Crystal  Symmetry  Method  Result  lab value
KHSi₂O₅  Pnma  DFT-r2SCAN  energy above the ground-state hull 0.0 meV per atom; atomization energy per atom 5.55 eV atom⁻¹; density 2.43 g/cm^3  KHSi2O5 (phase not stated): density 2.417 g/cm³ (288 K)
PbHfO3  Pbam  DFT-r2SCAN  energy above the ground-state hull 19 meV per atom; atomization energy per atom 6.30 eV atom⁻¹; density 10.22 g/cm^3; formation energy with SOC -2.695 eV atom⁻¹  -